Task: estimate the r²SCAN result for La2NiPt [#38].
Answer: interband part of Im ε(ω) at a photon energy of 0.5 eV 38, interband part of Im ε(ω) at a photon energy of 0.75 eV 22, interband part of Im ε(ω) at a photon energy of 1 eV 14, interband part of Im ε(ω) at a photon energy of 1.25 eV 16, interband part of Im ε(ω) at a photon energy of 1.5 eV 22 and interband part of Im ε(ω) at a photon energy of 2 eV 18

Q: What does r²SCAN give for Ca2Pt2InSn3 [#8]?
A: The interband part of Im ε(ω) at a photon energy of 0.5 eV is 38, the interband part of Im ε(ω) at a photon energy of 0.75 eV is 29, the interband part of Im ε(ω) at a photon energy of 1 eV is 26, the interband part of Im ε(ω) at a photon energy of 1.25 eV is 22, the interband part of Im ε(ω) at a photon energy of 1.5 eV is 19 and the interband part of Im ε(ω) at a photon energy of 2 eV is 19.

Q: What does r²SCAN give for Sc3GaCN [#164]?
A: The interband part of Im ε(ω) at a photon energy of 0.5 eV is 53, the interband part of Im ε(ω) at a photon energy of 0.75 eV is 23, the interband part of Im ε(ω) at a photon energy of 1 eV is 14, the interband part of Im ε(ω) at a photon energy of 1.25 eV is 14, the interband part of Im ε(ω) at a photon energy of 1.5 eV is 12 and the interband part of Im ε(ω) at a photon energy of 2 eV is 13.

Q: What does r²SCAN give for ZnIn3Ga3Ge2 [#189]?
A: The interband part of Im ε(ω) at a photon energy of 3 eV is 10 and the interband part of Im ε(ω) at a photon energy of 5 eV is 2.1.

Task: estimate the r²SCAN result for Re3Ge7 [#63].
Answer: interband part of Im ε(ω) at a photon energy of 3 eV 21 and interband part of Im ε(ω) at a photon energy of 5 eV 23

Q: What does r2SCAN+rVV10 give for rock-salt yttrium monoantimonide [#225]?
A: The interband part of Im ε(ω) at a photon energy of 3 eV is 11 and the interband part of Im ε(ω) at a photon energy of 5 eV is 12.

Task: estimate the r²SCAN result for Mg3Zr2Pt2 [#166].
Answer: interband part of Im ε(ω) at a photon energy of 3 eV 11 and interband part of Im ε(ω) at a photon energy of 5 eV 10

Task: estimate the r²SCAN result for Ca2ScPt4Al3 [#115].
Answer: interband part of Im ε(ω) at a photon energy of 0.5 eV 84, interband part of Im ε(ω) at a photon energy of 0.75 eV 56, interband part of Im ε(ω) at a photon energy of 1 eV 37, interband part of Im ε(ω) at a photon energy of 1.25 eV 28, interband part of Im ε(ω) at a photon energy of 1.5 eV 24 and interband part of Im ε(ω) at a photon energy of 2 eV 11

Task: estimate the r²SCAN result for Nd3B2N4 [#71].
Answer: interband part of Im ε(ω) at a photon energy of 3 eV 4.7 and interband part of Im ε(ω) at a photon energy of 5 eV 5.4

Q: What does r²SCAN give for ZrNbNi [P21/m]?
A: The interband part of Im ε(ω) at a photon energy of 0.5 eV is 73, the interband part of Im ε(ω) at a photon energy of 0.75 eV is 56, the interband part of Im ε(ω) at a photon energy of 1 eV is 57, the interband part of Im ε(ω) at a photon energy of 1.25 eV is 47, the interband part of Im ε(ω) at a photon energy of 1.5 eV is 39 and the interband part of Im ε(ω) at a photon energy of 2 eV is 26.

Task: estimate the r2SCAN+rVV10 result for HgBiAs [#156].
Answer: interband part of Im ε(ω) at a photon energy of 0.5 eV 39, interband part of Im ε(ω) at a photon energy of 0.75 eV 25, interband part of Im ε(ω) at a photon energy of 1 eV 24, interband part of Im ε(ω) at a photon energy of 1.25 eV 32, interband part of Im ε(ω) at a photon energy of 1.5 eV 40 and interband part of Im ε(ω) at a photon energy of 2 eV 50

Q: What does r²SCAN give for MgRh6Zn [C2/m]?
A: The interband part of Im ε(ω) at a photon energy of 3 eV is 19 and the interband part of Im ε(ω) at a photon energy of 5 eV is 7.1.

Task: estimate the r²SCAN result for Nb3Mo3Al2 [R32].
Answer: interband part of Im ε(ω) at a photon energy of 0.5 eV 112, interband part of Im ε(ω) at a photon energy of 0.75 eV 75, interband part of Im ε(ω) at a photon energy of 1 eV 51, interband part of Im ε(ω) at a photon energy of 1.25 eV 39, interband part of Im ε(ω) at a photon energy of 1.5 eV 30 and interband part of Im ε(ω) at a photon energy of 2 eV 27

Task: estimate the r²SCAN result for LaY2Si4 [#71].
Answer: interband part of Im ε(ω) at a photon energy of 3 eV 13 and interband part of Im ε(ω) at a photon energy of 5 eV 9.1

Q: What does r²SCAN give for YHg2 [#191]?
A: The interband part of Im ε(ω) at a photon energy of 0.5 eV is 18, the interband part of Im ε(ω) at a photon energy of 0.75 eV is 18, the interband part of Im ε(ω) at a photon energy of 1 eV is 20, the interband part of Im ε(ω) at a photon energy of 1.25 eV is 26, the interband part of Im ε(ω) at a photon energy of 1.5 eV is 21 and the interband part of Im ε(ω) at a photon energy of 2 eV is 16.

Task: estimate the r²SCAN result for Sc3CoGa5 [P-62m].
Answer: interband part of Im ε(ω) at a photon energy of 0.5 eV 48, interband part of Im ε(ω) at a photon energy of 0.75 eV 35, interband part of Im ε(ω) at a photon energy of 1 eV 27, interband part of Im ε(ω) at a photon energy of 1.25 eV 21, interband part of Im ε(ω) at a photon energy of 1.5 eV 19 and interband part of Im ε(ω) at a photon energy of 2 eV 29

Q: What does r²SCAN give for Hf3TaN2 [#63]?
A: The interband part of Im ε(ω) at a photon energy of 3 eV is 15 and the interband part of Im ε(ω) at a photon energy of 5 eV is 7.1.

Task: estimate the r²SCAN result for ScMn3Ge2 [#194].
Answer: interband part of Im ε(ω) at a photon energy of 0.5 eV 51, interband part of Im ε(ω) at a photon energy of 0.75 eV 28, interband part of Im ε(ω) at a photon energy of 1 eV 21, interband part of Im ε(ω) at a photon energy of 1.25 eV 19, interband part of Im ε(ω) at a photon energy of 1.5 eV 19 and interband part of Im ε(ω) at a photon energy of 2 eV 17

Task: estimate the r2SCAN+rVV10 result for diindium tritelluride (In2Te3) [#12].
Answer: interband part of Im ε(ω) at a photon energy of 3 eV 16 and interband part of Im ε(ω) at a photon energy of 5 eV 9.3

Q: What does r²SCAN give for RhZn2Al [#139]?
A: The interband part of Im ε(ω) at a photon energy of 3 eV is 15 and the interband part of Im ε(ω) at a photon energy of 5 eV is 9.5.

Task: estimate the r²SCAN result for TiNbIn2 [#123].
Answer: interband part of Im ε(ω) at a photon energy of 3 eV 13 and interband part of Im ε(ω) at a photon energy of 5 eV 13

Q: What does r²SCAN give for PbLaPaO2 [#107]?
A: The interband part of Im ε(ω) at a photon energy of 0.5 eV is 13, the interband part of Im ε(ω) at a photon energy of 0.75 eV is 19, the interband part of Im ε(ω) at a photon energy of 1 eV is 13, the interband part of Im ε(ω) at a photon energy of 1.25 eV is 8.9, the interband part of Im ε(ω) at a photon energy of 1.5 eV is 9.7 and the interband part of Im ε(ω) at a photon energy of 2 eV is 10.

Task: estimate the r²SCAN result for Li4Hg4In3 [#10].
Answer: interband part of Im ε(ω) at a photon energy of 0.5 eV 144, interband part of Im ε(ω) at a photon energy of 0.75 eV 82, interband part of Im ε(ω) at a photon energy of 1 eV 49, interband part of Im ε(ω) at a photon energy of 1.25 eV 35, interband part of Im ε(ω) at a photon energy of 1.5 eV 23 and interband part of Im ε(ω) at a photon energy of 2 eV 15

Task: estimate the r2SCAN+rVV10 result for Ta2IrS6 [C2/m].
Answer: interband part of Im ε(ω) at a photon energy of 3 eV 6.9 and interband part of Im ε(ω) at a photon energy of 5 eV 9.1